Simulation summary

With DFT (r2SCAN), we obtain for GaPd2Li [P63/mmc, no. 194] a unit cell volume of 126.5 Å³ and a number of atoms in the cell of 8. Calculations on GeSn4S2Te3 [I4mm, no. 107] with PET-MAD-S 1.6 (machine-learned potential) yield a volume of the unit cell of 578.2 Å³, a number of formula units Z of 2 and a volume per atom of 28.91 Å³. With DFT (PBEsol), we obtain for In2Ag2Te3Se [C2, no. 5] a cell volume V of 504.1 Å³, a number of formula units Z of 2 and a volume per atom of 31.50 Å³. With r2SCAN+D3(BJ), we obtain for SiC [Cmmm] a unit-cell volume (Z = 4) of 114.6 Å³. Calculations on Ba2HfPtO6 [Fm-3m] with r2SCAN+D3(BJ)-ATM yield a conventional cell volume (40 atoms) of 545.6 Å³. Calculations on Pt10AlTiP2 [I4/mmm, no. 139] with MACE-MPA-0 (machine-learned potential) yield a unit-cell volume (Z = 2) of 427.9 Å³ and a volume per atom of 15.28 Å³. With DFT (PBE), we obtain for Cd2AuAgSb2 [R3m, no. 160] a conventional cell volume (hexagonal axes, Z = 3) of 446.6 Å³. With rVV10, we obtain for VZrS3Se [Cm] a volume of the unit cell (12 atoms) of 254.9 Å³ and a volume per atom of 21.24 Å³. With PET-MAD-S 1.6 (machine-learned potential), we obtain for lautite (CuAsS) [Pnma] a volume of the unit cell (Z = 4) of 232.1 Å³ and a volume per atom of 19.34 Å³. With SevenNet-0 (machine-learned potential), we obtain for Ni4Ru [Immm, no. 71] a unit cell volume (Z = 2) of 114.5 Å³. Calculations on PbLaNaSeTe2 [Cmcm] with DFT (PBEsol) yield a volume of the conventional unit cell (Z = 4) of 723.7 Å³. With AM05, we obtain for TiIrRhGa [I-4m2] a volume of the conventional unit cell of 111.3 Å³ and a number of formula units Z of 2.